Simulation summary

formula & functional & valence band discontinuity ΔE$_{v}$ (positive if higher in KF) [eV] & conduction band discontinuity ΔE$_{c}$ (positive if higher in KF) [eV] \\
\hline
Fm-3m KF(100) on Fm-3m MnSe(100) & r2SCAN+rVV10 with HSE06 band edges & -5.92 & 0.287 \\